r2SCAN gives cubic Nb₆InBi in Pm3̄, #200 a ΔE_f of -0.04 eV atom⁻¹.

r²SCAN+rVV10 predicts that monoclinic Tl₃ScU₂Se₆ in C2/m, #12 has an absolute local spin moment on U including SOC of 2.42 μB.

HSE06 + spin-orbit coupling predicts that electrons in the conduction band of orthorhombic KNaGeO₃ in Pna2₁, #33 has a maximum power factor divided by relaxation time at room temperature of 2.7 ×10¹⁰ W/(m K² s), a maximum power factor divided by relaxation time at 600 K of 7.6 ×10¹⁰ W/(m K² s) and a maximum power factor divided by relaxation time at 900 K of 14 ×10¹⁰ W/(m K² s).

r2SCAN gives Ca2MgIr2 in Immm a net magnetization of 0.059 T and a spin polarisation P(E_F) of -24 %.

r²SCANh predicts that tetragonal GeV₃O₉ in P4/ncc, #130 has a theoretical band gap of 2.13 eV.

r2SCAN gives rhombohedral ScTa₆Cl₁₈ in R3̄, #148 an electron eff. mass (ab plane) of 37 m_e and an electron mass parallel to the c-axis of 9.1 m_e.

r²SCAN+rVV10 predicts that monoclinic Ba₆AsSe₂Br₃ in C2/m, #12 has a Ba 5d contribution to N(E_F) in states per eV per Ba atom of 0.61, an As 4s contribution to N(E_F) in states per eV per As atom of 0.001, an As 4p contribution to N(E_F) in states per eV per As atom of 0.044, a Se 4p contribution to N(E_F) in states per eV per Se atom of 0.027 and a Br 4p contribution to N(E_F) in states per eV per Br atom of 0.027.

r2SCAN predicts that monoclinic Y₂CuAuSn₂ in Pm, #6 has a Fermi-level DOS including spin-orbit effects of 0.10 per eV per atom.

r2SCAN predicts that monoclinic ordered Sc₀.₂₅In₀.₂₅Al₀.₅N in C2/m, #12 has a ΔE_f of -1.13 eV atom⁻¹.

r2SCAN predicts that tetragonal Y₅Rh₄Pd in P4/mmm, #123 has an interband imaginary permittivity ε″ at 3 eV of 8.4 and an interband imaginary permittivity ε″ at 5 eV of 8.6.

HSE06 + spin-orbit coupling predicts that chalcopyrite cadmium silicon diarsenide has an intrinsic Seebeck coefficient along the a axis at 900 K of -529 μV/K and a Seebeck tensor component S_cc at 900 K without doping of -480 μV/K.

r²SCAN+rVV10 gives triclinic C₁₆H₁₂N₂O₂ in P1̄, #2 an avg. on-site spring constant k of C of 800 N/m, an avg. on-site spring constant k of H of 229 N/m, an avg. on-site spring constant k of O of 428 N/m and an avg. on-site spring constant k of N of 711 N/m.

HSE06 gives triclinic ScAu₃O₆ in P1̄, #2 a theoretical smallest valence-to-conduction band gap at the same k-point of 2.551 eV.

r²SCAN+U+rVV10 gives O1-nickel(IV) oxide (evaluated at temperature T = 600 K) an a-axis κ_ph within one 100 nm crystallite of 99 W m-1 K-1, a κ_L along b in a single 100 nm grain of 99 W m-1 K-1 and a lattice thermal conductivity along the c axis within a single 100 nm grain of 1.5 W m-1 K-1.

r2SCAN predicts that trigonal Y₂ScPd₃ in P3̄m1, #164 has a 4d orbital population per Y atom (occupied states) of 2.0, a centroid of the occupied Y 4d PDOS (E_F = 0) of -2.54 eV, a 3d orbital population per Sc atom (occupied states) of 1.7, a centroid of the occupied Sc 3d PDOS (E_F = 0) of -2.23 eV, a 4d orbital population per Pd atom (occupied states) of 9.3 and a centroid of the occupied Pd 4d PDOS (E_F = 0) of -3.51 eV.

r2SCAN predicts that Hf2In3 in P4/m has a Hf 5d contribution to N(E_F) in states per eV per Hf atom of 0.82, an In 5s contribution to N(E_F) in states per eV per In atom of 0.037 and an In 5p contribution to N(E_F) in states per eV per In atom of 0.16.

r²SCAN+rVV10 shifted to the HSE06 gap gives TlGdSiS4 in P21 a photon energy at which the direct absorption coefficient reaches 1 μm⁻¹ of 3.64 eV, a theoretical energy difference ΔE (absorption onset minus band gap) of 0.15 eV, a photon energy at which the direct absorption coefficient reaches 10 μm⁻¹ of 4.16 eV, a direct contribution to the absorption coefficient at 589 nm of 0.00 per μm and a theoretical maximum power conversion efficiency of a 0.5 μm thick solar cell from direct absorption of 0.7 %.

r2SCAN predicts that Rb-site Ca (Ca_Rb) (site 2 of 2) in rhombohedral ordered Rb₀.₈K₀.₂H in R3̄m, #166 (1 of 12 replaced) has a unit cell dimension a of 4.160 Å, a lattice constant c of 50.61 Å, an average of the 6 shortest interatomic distances from the doping site of 2.403 Å and a change in average atomic volume of -2.745 %.

r2SCAN predicts that tetragonal MgTaZn in P4/nmm, #129 has an electronic DOS in a window of about ±0.2 eV centered on the Fermi energy of 0.444 states/eV per atom, a direction-averaged Drude plasma frequency of 4.446 eV, a Drude ħω_p (ab-plane component) of 5.077 eV, a Drude plasma energy ħω_p along the c axis of 2.785 eV, a (ρλ)_avg over directions of 15.93 10⁻¹⁶ Ω m² and a resistivity–mean free path product in the basal plane of 12.35 10⁻¹⁶ Ω m².

r²SCAN+DMFT at 600 K with a fixed double counting, paramagnetic gives Ti2ReIr in Cmcm a DMFT-calculated electronic gap of the paramagnet of 0.0 eV, a DMFT mass enhancement of 1.05, a DMFT Sommerfeld coefficient per mole of formula units of 1.6 mJ/(mol K²), a largest equal-time local moment along one axis in DMFT of 1.54 μB and a maximum persistent local magnetic moment along one axis in the paramagnetic state (DMFT) of 0.05 μB.

r2SCAN gives tetragonal VPdPtAu in P4mm, #99 (remark: metallic, and in good metals electrons carry most of the heat) a Pugh's ductility index (B/G) of 3.06, a v_l of 4.15 km/s, a shear wave velocity of 1.98 km/s, an average sound speed v_avg of 2.23 km/s, a Debye temperature θ_D of 267 K and a minimum lattice thermal conductivity κ_min of 0.73 W m-1 K-1.

r²SCAN and r²SCAN+rVV10 predicts that orthorhombic SrLaAuSe₃ in Cmcm, #63 has a maximum polar-mode LO frequency ω_LO of 197 cm⁻¹.

r2SCAN predicts that orthorhombic Co₅Ga₆ in Immm, #71 has an intraband plasma frequency of 2.90 eV, an RMS Fermi velocity of 3.16 ×10⁵ m/s, a ρλ of 20.9 ×10⁻¹⁶ Ω m², a minimum plasma energy ħω_p of 2.82 eV, a Drude plasma energy (maximum over directions) of 3.00 eV and a resistivity scaling figure of merit ρλ for the best axis of 19.7 ×10⁻¹⁶ Ω m².

HSE06 predicts that Al on Ge's site in kyanite-type Al2GeO5 in P-1 (site 2i at 0.31 0.29 0.67) (remark: further charges may be stable) has an acceptor ionization energy (0/-1) of 0.98 eV and a (0/-1) thermodynamic transition level below the conduction band edge of 5.06 eV.